{"compound": "AlSb (001) contacted by PtGa2", "method": "DFT-r2SCAN", "interfacial energy [J/m²]": 0.419}